First-principles data

compound & theory & remark & result \\
\hline
amorphous ZrO$_2$ covered by Ta$_3$Sr & r2SCAN & a learned potential made the glass; this method failed a lab check: effective work function on HfO₂ & Φ$_m$,eff 3.566 eV \\
MoZn on amorphous SiO2 & r2SCAN & a learned potential made the glass & Φ$_m$,eff 4.011 eV; vacuum work function of the separated metal slab 4.114 eV; work per unit area to separate the interface without relaxation 0.552 J m⁻² \\
crystalline Ta3NbN4 on amorphous ZrO2 with 7 O/nm² between them & r2SCAN & a learned potential made the glass; this method failed its lab check & Φ$_m$,eff 4.912 eV \\
amorphous HfSiO$_4$ covered by Hf$_3$Al & r2SCAN & a learned potential made the glass; this method failed a lab check: effective work function on HfO₂ & Φ$_m$,eff 3.943 eV \\
amorphous SiO$_2$ covered by Lu$_3$Ti & r2SCAN & a learned potential made the glass & Φ$_m$,eff 3.379 eV; vacuum work function of the separated metal slab 2.950 eV \\
amorphous ZrO$_2$ covered by crystalline RuTi, with 4.5 interfacial O atoms per nm² & r2SCAN & a learned potential made the glass; this method failed its lab check & Φ$_m$,eff 3.856 eV \\
amorphous Al$_2$O$_3$ covered by crystalline W$_3$Pt, with 4.5 interfacial O atoms per nm² & r2SCAN & a learned potential made the glass; this method failed its lab check & Φ$_m$,eff 4.680 eV \\
amorphous ZrO$_2$ covered by Ru$_3$Pt & r2SCAN & a learned potential made the glass; this method failed a lab check: effective work function on HfO₂ & Φ$_m$,eff 4.64 eV \\
crystalline NbTiN2 on amorphous HfO2 & r2SCAN & a learned potential made the glass; this method failed its lab check & Φ$_m$,eff 3.774 eV \\
amorphous ZrO$_2$ covered by crystalline Rh$_3$Nb, with 2 interfacial O atoms per nm² & r2SCAN & a learned potential made the glass; this method failed its lab check & Φ$_m$,eff 4.391 eV \\